Calculated properties

We ran DFT-HSE06 on FrGaGe (P-6m2) and found that its theoretical band gap is 0.13 eV.
We ran DFT-HSE06 on Zr on Sc's site in ScSbTe3 (Pnma) and found that its trap level Et − Ev (+/0) is 1.05 eV and its trap depth Ec − Et (+/0) is 0.10 eV.
We ran r2SCAN+U+rVV10 on CsAgCrCl6 (C2) and found that its main component Vzz of the EFG tensor at Cs is -7.55 ×10²¹ V/m², its asymmetry parameter of the electric field gradient at Cs is 0.01, its magnitude of CQ(Cs) is 0.626 MHz, its highest nuclear quadrupole resonance frequency of cesium is 0.134 MHz, its main component Vzz of the EFG tensor at Ag is -11.1 ×10²¹ V/m² and its asymmetry parameter of the electric field gradient at Ag is 0.18.
When Ba2CuSb (Fm-3m) is calculated with r2SCAN+rVV10, the bulk modulus is 33 GPa.
When V_Y (q = 0) (14-fold site) in Y6NiIn2 (P-62m) (periodic cell with 27 atoms) is calculated with DFT-r2SCAN (remark: doubtful: the result may have an error that comes from the set-up or the analysis), the mean outward displacement of first-shell atoms from the defect site is -0.207 angstrom.
When RhSbSe3 (Pnma) is calculated with DFT-r2SCAN, the occupied Se 4p band center relative to the valence band maximum is -3.33 eV.
When CoNi4Ru (C2/m) is calculated with r2SCAN + SOC, the spin-only saturation magnetization μ₀M_s is 1.11 T.
We ran r2SCAN with HSE06 band edges on Al_Si in FeSi-type RuSi (P2_13) (Δμ at the growth limit of lowest defect ΔHf) and found that its E_f(q = 0, EF = E_VBM) is 0.90 eV and its E_f(q = -1, EF = E_VBM) is 0.91 eV.
When C14H28Al4B2Br14N4 (P-1) is calculated with r2SCAN+rVV10 shifted to the HSE06 gap, the refractive index n at 44° from [010] (λ = 589 nm) is 1.69, the 589 nm refractive index along an indicatrix axis inclined at 46° to a is 1.77 and the principal index of refraction at λ = 589 nm with vibration direction 40° from c is 1.88.
We ran DFT-r2SCAN on YSn2 (Cmcm) and found that its average Bader charge of Y is 1.55 e and its average Bader charge of Sn is -0.77 e.
When In4N2AsSb (Pmm2) is calculated with DFT-PBEsol, the E_form is 0.19 eV per atom.
When In2CoSn (P63/mmc) is calculated with MACE-MPA-0 (machine-learned potential) (remark: doubtful: the cell is unstable against strain in DFT), the elastic tensor component C11 is -27.93 GPa, the elastic tensor component C12 is 202.3 GPa, the elastic tensor component C13 is 50.30 GPa, the elastic tensor component C33 is 89.36 GPa and the elastic tensor component C44 is 17.13 GPa.
When La2Ru5Si4 (Fmmm) is calculated with DFT-r2SCAN, the main component Vzz of the EFG tensor at La is 20.1 ×10²¹ V/m², the asymmetry parameter of the electric field gradient at La is 0.56, the magnitude of CQ(La) is 100 MHz, the highest nuclear quadrupole resonance frequency of lanthanum is 20.8 MHz, the main component Vzz of the EFG tensor at Si is 3.88 ×10²¹ V/m² and the asymmetry parameter of the electric field gradient at Si is 0.71.
When V_Ti in BaSr3Ti4O12 (P4/mmm) (Wyckoff position 2h (0.5, 0.5, 0.13), at the chemical potential limit most favourable to the defect) is calculated with r2SCAN with HSE06 band edges (remark: By its imaginary polar vibration the perfect crystal would distort at 0 K, and these numbers are for the undistorted form), the E_f(q = +2, EF = E_VBM) is 3.12 eV, the E_f(q = +1, EF = E_VBM) is 3.67 eV, the E_f(q = 0, EF = E_VBM) is 4.75 eV, the E_f(q = -1, EF = E_VBM) is 6.09 eV, the E_f(q = -2, EF = E_VBM) is 7.75 eV and the E_f(q = -4, EF = E_VBM) is 9.52 eV.
When Rh2Pt9Au (P4/mmm) is calculated with DFT-r2SCAN, the mean local plus induced spin moment per Rh atom is 1.24 Bohr magnetons.
When hole carriers in Ca2Zn2P3 (C2/m) is calculated with r2SCAN + SOC (remark: The undoped crystal's own electrons and holes change the coefficient by 10 μV/K or more up to 10¹⁸ per cm³ at 600 K and up to 10¹⁹ at 900 K, and the second set's often at heavier doping and lower temperature too. Those values hang on the gap, and on giving electrons and holes the same relaxation time. r2SCAN usually makes a gap too narrow. HSE06 gives these bands a gap of 0.98 eV), the Seebeck coefficient α for a doping density of 1e+18/cm³ at 900 K is 84 μV/K, the Seebeck coefficient α for a doping density of 1e+19/cm³ at 900 K is 322 μV/K, the Seebeck coefficient α for a doping density of 1e+20/cm³ at 900 K is 205 μV/K and the Seebeck coefficient α for a doping density of 1e+21/cm³ at 900 K is 41 μV/K.
We ran r2SCAN+rVV10 on Rb5CeO4 (Cmmm) and found that its plasma energy is 1.18 eV, its rms Fermi velocity ⟨v_F²⟩^(1/2) is 4.10 ×10⁵ m/s, its ρ0λ product is 146 ×10⁻¹⁶ Ω m², its smallest intraband plasma frequency is 0.29 eV, its maximum plasma energy ħω_p is 1.97 eV and its product of bulk resistivity and mean free path (ρ0λ) along the optimal axis is 52.3 ×10⁻¹⁶ Ω m².
When Hf6AlSn (P4/mmm) is calculated with DFT-r2SCAN, the E_form is -0.25 eV per atom.
When AgMg2InTe4 (I-42m) is calculated with full matrix elements in PBEsol, on HSE06's bands, the μe from full e–ph matrix elements is 720 cm²/Vs.
We ran DFT-r2SCAN on Ti4NbMo3Fe4 (P2/m) (under 4 GPa pressure) and found that its a-axis lattice constant is 5.107 angstrom, its cell length b is 5.108 angstrom, its cell parameter along the c axis is 6.588 angstrom, its D_calc is 7.687 g cm⁻³, its nearest-neighbor distance averaged over all atoms is 2.532 angstrom and its shortest Fe nearest-neighbour distance is 2.424 angstrom.
When Na2In2GeS6(1 1 1) surface (Cc) is calculated with r2SCAN+rVV10, the surface energy σ is 0.48 J m-2.
When Pd2Au2Zn3 (C2/m) is calculated with DFT-r2SCAN, the Pd 4d PDOS at EF (states/eV/Pd atom) is 0.12, the Au 5d PDOS at EF (states/eV/Au atom) is 0.046 and the Zn 3d PDOS at EF (states/eV/Zn atom) is 0.005.
We ran DFT-HSE06 on CeCu6O8Cl (Fm-3m) and found that its theoretical band gap is 0.00 eV.
When ZrSnSe2Te2 (C2/m) is calculated with DFT-PBEsol, the min. optical phonon freq. at Γ (imag. as negative) is 27.09 1/cm.
We ran DFT-r2SCAN on Zr3Fe (Immm) and found that its per-atom electron population of the occupied Zr(4d) states is 3.1, its occupied Zr 4d band center relative to the Fermi level is -1.77 eV, its per-atom electron population of the occupied Fe(3d) states is 6.9 and its occupied Fe 3d band center relative to the Fermi level is -1.88 eV.
We ran DFT-r2SCAN on Nb2Te2S (P2_1/m) and found that its Nb 4d PDOS at EF (states/eV/Nb atom) is 0.66, its Te 5s PDOS at EF (states/eV/Te atom) is 0.005, its Te 5p PDOS at EF (states/eV/Te atom) is 0.16 and its S 3p PDOS at EF (states/eV/S atom) is 0.14.
We ran HSE06 + SOC on hole carriers in Zn2GeO4 (R-3) and found that its Seebeck coefficient α for a doping density of 1e+18/cm³ at 900 K is 838 μV/K, its Seebeck coefficient α for a doping density of 1e+19/cm³ at 900 K is 640 μV/K, its Seebeck coefficient α for a doping density of 1e+20/cm³ at 900 K is 441 μV/K and its Seebeck coefficient α for a doping density of 1e+21/cm³ at 900 K is 242 μV/K.
We ran DFT-r2SCAN on Sr2In4Ga3Al (P-4m2) and found that its real relative permittivity (n² − k²) at 633 nm is 2.4 and its ε2 at 633 nm is 31.
We ran r2SCAN+rVV10 on the (010) surface of Sb4Te3Se3 (Cm) (remark: perhaps lowered by a distortion) and found that its surface energy σ is 0.41 J m-2.
We ran r2SCAN+rVV10 on C6H8B2O4 (P-1) and found that its main component Vzz of the EFG tensor at B is 3.13 ×10²¹ V/m², its asymmetry parameter of the electric field gradient at B is 0.45, its magnitude of CQ(B) is 3.07 MHz and its highest nuclear quadrupole resonance frequency of boron is 1.59 MHz.
We ran DFT-r2SCAN on Ti2NiSi2 (C2/m) and found that its ε2 at 3 eV excluding the intraband (Drude) term is 13 and its ε2 at 5 eV excluding the intraband (Drude) term is 9.4.
When BaV2(P2O7)2 (C2/c) is calculated with r2SCAN+U shifted to the HSE06 gap, the long-wavelength refractive index is 1.70, the optical permittivity ε_opt is 2.89, the refractive index at 589 nm is 1.72, the long-wavelength birefringence is 0.034, the Δn at 589 nm is 0.039 and the Vd is 47.